First-principles data

Within r2SCAN meta-GGA, largely disordered Cu3La on amorphous ZrO2 with 7 O/nm² between them (remark: a learned potential made the glass; this method failed its lab check) is found to have an effective work function of the metal on the dielectric of 3.769 eV.